First-principles data

crystal & space group & system & method & remark & result \\
\hline
Ti2Nb3Al3 & Pmmm, No. 47 & - & r²SCAN & - & avg. Bader charge (Ti) 0.98 e; avg. Bader charge (Nb) -0.23 e; avg. Bader charge (Al) -0.42 e \\
Mn3N(11-22) & P6322, No. 182 & - & r²SCAN+rVV10 & - & workfunction 3.8 eV \\
Rh2S3 (rhodium sesquisulfide) & R-3c, No. 167 & - & r²SCAN+rVV10 & - & net magnetization 0.0 Bohr magnetons per atom \\
Ru2Sn13 & P-1, No. 2 & - & r²SCAN & - & N_4d(E_F) of Ru in states/(eV·Ru atom) 0.56; N_5s(E_F) of Sn in states/(eV·Sn atom) 0.072; N_5p(E_F) of Sn in states/(eV·Sn atom) 0.28 \\
W4Nb2C3Si3 & P3m1, No. 156 & - & r²SCAN+SOC & - & density of states within about 0.4 eV of the Fermi energy 0.426 states/eV per atom \\
AgMg2AlSe4 & I-42m, No. 121 & migration of the silver vacancy, ion charge: 1, path: the easiest that leads in all three directions & r²SCAN+rVV10 on a learned potential's paths & - & migration barrier E_m for 3D percolation 1.71 eV \\
Y2Pd6B(10-11) & R-3m, No. 166 & 9.7 Å slab & DFT-LDA & - & surface energy γ 1.5 J/m2 \\
C14H8N6S2 & P-1, No. 2 & - & r²SCAN+rVV10 & - & effective mass of holes at 4° to the b-axis 3.8 m₀; hole effective mass m_h* at 22° from the (100) normal 18 m₀; m_h* at 13° from [101] 30 m₀ \\
Na3WO3F3 & R3, No. 146 & - & GGA-PBEsol & - & conduction-band effective mass 2.40 m₀ \\
Ge5SiC4 & Cm, No. 8 & - & GAM & doubtful: it includes the strain energy of another functional's geometry & formation energy from the elements 0.7 eV per atom \\
SnGe2SiSe8 & P-4 & As substituting for Se (next to 1 Ge and 1 Si), 1 in 16 & HSE & - & calculated maximum gap around the Fermi energy 1.565 eV; calculated energy of the lowest unoccupied state relative to the highest occupied state 1.565 eV; net magnetic moment of the simulation cell (spin only) 1 μ_B; maximum site-projected spin moment 0.418 μ_B \\
AgAu2NbTe4 & P-42m, No. 111 & - & r²SCAN+rVV10 & - & theoretical density 7.53 g/cc; energy relative to the most stable decomposition products 19 meV/atom; cohesion energy 3.69 eV per atom \\